Simulation summary

formula; functional; result
Ti2O(10-10) on top of CdO(100); r²SCAN+rVV10; "shortest nearest-neighbor distance across the interface 1.80 Å; interface dipole potential step ΔV 0.0248 eV"
NiSi(001) on top of CaO(100); r²SCAN+rVV10; "shortest nearest-neighbor distance across the interface 1.82 Å; interface dipole potential step ΔV 3.83 eV"
P4/mmm TiAl(101) on Pc Ag2ZnSiS4(010); r²SCAN+rVV10; "shortest nearest-neighbor distance across the interface 2.52 Å; interface dipole potential step ΔV -0.64 eV"
SiC2N4(110) on top of RbHgF3(110); r²SCAN+rVV10; shortest nearest-neighbor distance across the interface 1.60 Å